Calculated properties

Q: What does TM give for Cd2BiSbO6 (R3)?
A: The cell volume (hexagonal axes, Z = 3) is 411.0 Å³ and the volume per atom is 13.70 Å³.

Task: estimate the DFT (PBE) result for In2GaAlP4 (Cm).
Answer: unit cell volume (16 atoms) 375.4 Å³ and volume per atom 23.46 Å³

Q: What does r²SCAN+rVV10 give for monoclinic CsAuSiS3 (#12)?
A: The unit-cell volume is 671.3 Å³ and the number of formula units Z is 4.

Q: What does DFT (r2SCAN) give for Ni12Al11Si (P3)?
A: The cell volume (Z = 1) is 285.4 Å³ and the volume per atom is 11.89 Å³.

Q: What does DFT (PBEsol) give for monoclinic Hg2SO4 (mercury(I) sulfate) (#13)?
A: The conventional cell volume (Z = 2) is 237.4 Å³.

Q: What does PET-OMAD-S (machine-learned potential) give for tetragonal RbAlH4 (#119)?
A: The volume of the unit cell is 198.4 Å³, the number of atoms in the cell is 12 and the volume per atom is 16.54 Å³.

Task: estimate the GFN1-xTB (tight binding) result for In2PAs (P-4m2).
Answer: volume of the unit cell (4 atoms) 109.0 Å³

Task: estimate the optPBE-vdW result for cubic Be3ZnTe4 (#215).
Answer: unit cell volume (8 atoms) 197.7 Å³ and volume per atom 24.71 Å³

Task: estimate the r²SCAN+rVV10 result for Zn3In2Se6 (R3).
Answer: volume of the conventional unit cell (hexagonal axes, 33 atoms) 831.9 Å³

Q: What does r²SCAN+rVV10 give for monoclinic ThSnI6 (#11)?
A: The volume of the conventional unit cell is 608.3 Å³ and the number of formula units Z is 2.

Task: estimate the DFT (r2SCAN) result for Zr4Fe7Si (P-3m1).
Answer: unit-cell volume 178.8 Å³ and number of formula units Z 1

Task: estimate the r²SCAN+U result for monoclinic LuY7Ni4F32 (#8).
Answer: unit cell volume 1137 Å³ and number of formula units Z 2